Simulation summary

When CaAg2SiS4 [I222] is calculated with r²SCAN, the refractive indices for light polarised (along a) is 2.531, the refractive indices for light polarised (along b) is 2.297 and the refractive indices for light polarised (along c) is 2.482.
When AgAlP2S6 [C2] is calculated with r²SCAN and r²SCAN+rVV10, the refractive indices for light polarised (at θ = 1° from z and φ = 0° from x) is 2.061, the refractive indices for light polarised (along a) is 2.642 and the refractive indices for light polarised (along b) is 2.645.
We ran r²SCAN on GaTiTaO6 [P4_2nm] and found that its refractive indices for light polarised (across c) is 2.290 and its refractive indices for light polarised (along c) is 2.439.
We ran r²SCAN and r²SCAN+rVV10 on K3WO(SH)S3 [Pmn2_1] and found that its refractive indices for light polarised (along a) is 1.872, its refractive indices for light polarised (along b) is 1.868 and its refractive indices for light polarised (along c) is 1.764.
When Sm3AgSiS7 [P63] is calculated with r²SCAN, the refractive indices for light polarised (across c) is 2.626 and the refractive indices for light polarised (along c) is 2.595.
We ran r²SCAN on InGeAsS [P3m1] and found that its refractive indices for light polarised (across c) is 3.133 and its refractive indices for light polarised (along c) is 2.790.
We ran r²SCAN on In2TeO6 [P321] and found that its refractive indices for light polarised (across c) is 2.020 and its refractive indices for light polarised (along c) is 1.970.
We ran r²SCAN on Ba2(NO3)(OH)3 [P-62m] and found that its refractive indices for light polarised (across c) is 1.673 and its refractive indices for light polarised (along c) is 1.626.